Simulation summary

- SbF5 in I4/m: r²SCAN+rVV10 basal-plane hole effective mass 15 m_0, hole effective mass along the c axis 20 m_0
- ScAl2B2N5 in Imm2, #44: r²SCAN lowest zone-centre optic mode frequency (negative when imaginary) 65.02 cm^-1